Computed values

- Ca3Ag2In9 (Immm): r2SCAN energy above hull 18 meV/atom, cohesive energy 2.79 eV/atom, states at Fermi level 0.23 per eV per atom, unenhanced Sommerfeld coefficient 7.6 mJ/(mol K²), density 6.51 g/cm³
- Tb4Fe3B6 (C2/m): r2SCAN energy above hull 70 meV/atom, states at Fermi level 0.28 per eV per atom, unenhanced Sommerfeld coefficient 8.6 mJ/(mol K²), density 7.99 g/cm³, net moment without 4f moments 0.00 μB per formula unit
- Fe2Ni (Cmcm): r2SCAN, quasi-harmonic to first order, at constant pressure, with the electrons' part, if any heat capacity at constant pressure at 300 K by r2SCAN 70.8 J/(mol K)
- TaTiRh2 (P4/mmm): PBEsol+DMFT electronic heat capacity coefficient γ 11.492 mJ/(mol K²)
- Gd2Ni2In (Cmmm): r2SCAN energy above hull 0.0 meV/atom, cohesive energy 4.43 eV/atom, states at Fermi level 0.60 per eV per atom, unenhanced Sommerfeld coefficient 7.05 mJ/(mol K²), density 8.77 g/cm³
- Sr4Ni3Sb (Pmm2): PBEsol+DMFT electronic heat capacity coefficient γ 13.376 mJ/(mol K²)
- Ca3Ir2Zn (R-3c): r2SCAN energy above hull 91 meV/atom, cohesive energy 4.03 eV/atom, states at Fermi level 0.36 per eV per atom, unenhanced Sommerfeld coefficient 5.16 mJ/(mol K²), density 6.53 g/cm³, formation energy with spin-orbit coupling -0.342 eV/atom
- Lu3ScO6 (R-3): r2SCAN isochoric heat capacity (50 K) 32 J/(mol K), isochoric heat capacity (100 K) 81 J/(mol K), isochoric heat capacity (200 K) 159 J/(mol K), isochoric heat capacity (298 K) 198 J/(mol K), isochoric heat capacity (600 K) 234 J/(mol K), isochoric heat capacity (1000 K) 244 J/(mol K)
- Ti2Ru3Sb2 (R3m): r2SCAN vibrational entropy (50 K) 11.9 J/(mol K), vibrational entropy (100 K) 55.3 J/(mol K), vibrational entropy (200 K) 142.1 J/(mol K), vibrational entropy (298 K) 203.7 J/(mol K), vibrational entropy (600 K) 321.3 J/(mol K), vibrational entropy (1000 K) 409.5 J/(mol K)
- lead(II) perrhenate (PbRe2O8) (P31m): r2SCAN isochoric heat capacity (50 K) 77 J/(mol K), isochoric heat capacity (100 K) 123 J/(mol K), isochoric heat capacity (200 K) 176 J/(mol K), isochoric heat capacity (298 K) 205 J/(mol K), isochoric heat capacity (600 K) 248 J/(mol K), isochoric heat capacity (1000 K) 263 J/(mol K)
- Sc3CoCu2 (P4/mmm): PBEsol+DMFT electronic heat capacity coefficient γ 15.174 mJ/(mol K²)
- FeP2S4 (C2/m): PBEsol+DMFT electronic heat capacity coefficient γ 9.632 mJ/(mol K²)
- 1T-Ta2CS2 (P-3m1): r2SCAN+rVV10 isochoric heat capacity (50 K) 20.5 J/(mol K), isochoric heat capacity (100 K) 50.0 J/(mol K), isochoric heat capacity (200 K) 85.5 J/(mol K), isochoric heat capacity (298 K) 102.5 J/(mol K), isochoric heat capacity (600 K) 118.0 J/(mol K), isochoric heat capacity (1000 K) 122.0 J/(mol K)
- RbBaZn2F8 (I-4): r2SCAN energy above hull 112 meV/atom, cohesive energy 3.85 eV/atom, states at Fermi level 0.72 per eV per atom, unenhanced Sommerfeld coefficient 20.4 mJ/(mol K²), density 4.05 g/cm³
- ZrTiVS6 (P3m1): PBEsol+DMFT electronic heat capacity coefficient γ 32.031 mJ/(mol K²)
- Zr11Os4 (Fm-3m): r2SCAN energy above hull 6 meV/atom, cohesive energy 6.67 eV/atom, states at Fermi level 0.80 per eV per atom, unenhanced Sommerfeld coefficient 28.3 mJ/(mol K²), density 9.58 g/cm³, formation energy with spin-orbit coupling -0.326 eV/atom
- a-Fe0.67B0.21W0.12: r2SCAN (remark: a learned potential made the glass) vibrational entropy at 300 K 3.14 k_B per atom, zero-point energy 48.1 meV/atom
- Ce2Y3PuS6 (C2/m): r2SCAN energy above hull 3 meV/atom, cohesive energy 5.73 eV/atom, states at Fermi level 0.61 per eV per atom, unenhanced Sommerfeld coefficient 17.2 mJ/(mol K²), density 6.08 g/cm³, formation energy with spin-orbit coupling -2.279 eV/atom
- Hf2Ti4TaNb2 (P-1): r2SCAN energy above hull 86 meV/atom, cohesive energy 5.74 eV/atom, states at Fermi level 1.02 per eV per atom, unenhanced Sommerfeld coefficient 21.69 mJ/(mol K²), density 8.99 g/cm³, formation energy with spin-orbit coupling 0.069 eV/atom
- TiCu3Ga (Cmcm): r2SCAN energy above hull 41 meV/atom, cohesive energy 4.03 eV/atom, states at Fermi level 0.38 per eV per atom, unenhanced Sommerfeld coefficient 4.45 mJ/(mol K²), density 7.91 g/cm³
- Mg6IrAu5 (Cmmm): r2SCAN energy above hull 20 meV/atom, cohesive energy 3.43 eV/atom, states at Fermi level 0.31 per eV per atom, unenhanced Sommerfeld coefficient 8.9 mJ/(mol K²), density 10.79 g/cm³, formation energy with spin-orbit coupling -0.557 eV/atom
- Y2CuB2 (Cmmm): r2SCAN energy above hull 87 meV/atom, cohesive energy 5.29 eV/atom, states at Fermi level 0.63 per eV per atom, unenhanced Sommerfeld coefficient 7.45 mJ/(mol K²), density 5.44 g/cm³
- Ag2O3 (Fdd2): r2SCAN, harmonic ratio of the lowest phonon gap's upper edge to its lower (1 if there is no gap) by r2SCAN 1.03, zero-point energy by r2SCAN 63.0 meV per atom, vibrational entropy at 298 K by r2SCAN 104.5 J/(mol K)
- ScAg4 (I4/m): r2SCAN, quasi-harmonic to first order, at constant pressure, with the electrons' part, if any heat capacity at constant pressure at 300 K by r2SCAN 126.0 J/(mol K)